Calculated properties

| crystal | symmetry | case | functional | result |
|---|---|---|---|---|
| Mg2Pd2Pt4P | I4/mmm | - | r2SCAN meta-GGA | hyperbolic bandwidth 0.00 eV; average interband ε₂ between 800 and 2500 nm 39 |
| Hg2P3Cl | C2/c | Cl vacancy | r²SCAN with HSE06 band edges | (+1/-1) level relative to the valence band maximum 1.14 eV; (+1/-1) level's depth below the conduction band minimum 0.60 eV |